Simulation summary

Formula  Symmetry  Method  Result
orthorhombic Hf$_{2}$TiNi$_{2}$  Immm  r2SCAN meta-GGA  unscreened Drude plasma frequency ħω_p 3.74 eV; minimum unscreened plasma energy over polarizations 2.74 eV; lowest bulk plasmon energy 15.60 eV; −ε$_{1}$/ε$_{2}$ at 633 nm 0.26; total solar absorptance of an opaque surface 38 %; visible transmittance T$_{vis}$ at a film thickness of 10 nm 23 %
tetragonal W$_{2}$Ru$_{5}$SiB$_{2}$  P4/mbm  r2SCAN meta-GGA  unscreened Drude plasma frequency ħω_p 3.56 eV; minimum unscreened plasma energy over polarizations 2.22 eV; total solar absorptance of an opaque surface 45 %; visible transmittance T$_{vis}$ at a film thickness of 10 nm 16 %; spectral extent of optical hyperbolicity 0.18 eV; average interband ε₂ between 800 and 2500 nm 20
Sc2MgHf2  P-3m1  r2SCAN meta-GGA  unscreened Drude plasma frequency ħω_p 2.52 eV; minimum unscreened plasma energy over polarizations 0.76 eV; lowest bulk plasmon energy 14.57 eV; −ε$_{1}$/ε$_{2}$ at 633 nm 0.05; total solar absorptance of an opaque surface 40 %; visible transmittance T$_{vis}$ at a film thickness of 10 nm 23 %
trigonal YPd$_{3}$As$_{2}$  P$\bar{3}$m1  r2SCAN meta-GGA  unscreened Drude plasma frequency ħω_p 5.14 eV; minimum unscreened plasma energy over polarizations 4.66 eV; lowest bulk plasmon energy 14.74 eV; −ε$_{1}$/ε$_{2}$ at 633 nm 0.11; total solar absorptance of an opaque surface 42 %; visible transmittance T$_{vis}$ at a film thickness of 10 nm 45 %
SrAg3Ga3  R-3m  r2SCAN meta-GGA  unscreened Drude plasma frequency ħω_p 4.05 eV; minimum unscreened plasma energy over polarizations 3.91 eV; lowest bulk plasmon energy 10.79 eV; −ε$_{1}$/ε$_{2}$ at 633 nm 0.61; total solar absorptance of an opaque surface 30 %; visible transmittance T$_{vis}$ at a film thickness of 10 nm 20 %
cubic LaPt$_{4}$Si$_{12}$  Im$\bar{3}$  r2SCAN meta-GGA  unscreened Drude plasma frequency ħω_p 3.92 eV; lowest bulk plasmon energy 17.49 eV; total solar absorptance of an opaque surface 41 %; visible transmittance T$_{vis}$ at a film thickness of 10 nm 30 %; average interband ε₂ between 800 and 2500 nm 46
cubic CaPdBi  F$\bar{4}$3m  r2SCAN+rVV10  unscreened Drude plasma frequency ħω_p 4.60 eV; lowest bulk plasmon energy 1.77 eV; transparency window width above the plasmon energy 0.00 eV; total solar absorptance of an opaque surface 52 %; visible transmittance T$_{vis}$ at a film thickness of 10 nm 67 %; average interband ε₂ between 800 and 2500 nm 9.7
monoclinic ordered AgGa$_{0.5}$Al$_{1.5}$  P2$_{1}$/m  r2SCAN meta-GGA  unscreened Drude plasma frequency ħω_p 5.65 eV; minimum unscreened plasma energy over polarizations 4.54 eV; lowest bulk plasmon energy 12.88 eV; −ε$_{1}$/ε$_{2}$ at 633 nm 0.42; total solar absorptance of an opaque surface 27 %; visible transmittance T$_{vis}$ at a film thickness of 10 nm 11 %
PtSbSe  P3m1  r2SCAN meta-GGA  unscreened Drude plasma frequency ħω_p 5.55 eV; minimum unscreened plasma energy over polarizations 4.89 eV; lowest bulk plasmon energy 19.29 eV; onset of interband transitions 0.41 eV; total solar absorptance of an opaque surface 39 %; visible transmittance T$_{vis}$ at a film thickness of 10 nm 15 %
NbNi4As2  P42/mnm  r2SCAN meta-GGA  unscreened Drude plasma frequency ħω_p 2.53 eV; minimum unscreened plasma energy over polarizations 2.35 eV; lowest bulk plasmon energy 20.01 eV; total solar absorptance of an opaque surface 44 %; visible transmittance T$_{vis}$ at a film thickness of 10 nm 25 %; spectral extent of optical hyperbolicity 0.00 eV
Ca2PdIn6  P-3m1  r2SCAN meta-GGA  unscreened Drude plasma frequency ħω_p 5.21 eV; minimum unscreened plasma energy over polarizations 4.99 eV; lowest bulk plasmon energy 11.29 eV; −ε$_{1}$/ε$_{2}$ at 633 nm 0.98; total solar absorptance of an opaque surface 28 %; visible transmittance T$_{vis}$ at a film thickness of 10 nm 31 %
Sc5RhGa4  P4/mmm  r2SCAN meta-GGA  unscreened Drude plasma frequency ħω_p 3.35 eV; minimum unscreened plasma energy over polarizations 2.67 eV; lowest bulk plasmon energy 14.19 eV; −ε$_{1}$/ε$_{2}$ at 633 nm 0.08; total solar absorptance of an opaque surface 42 %; visible transmittance T$_{vis}$ at a film thickness of 10 nm 21 %